Formula & Space group & Functional & Unit-cell volume (Z = 1) [Å³] \\
\hline
CsTi24N27 & P-31m & r2SCAN & 575.1 \\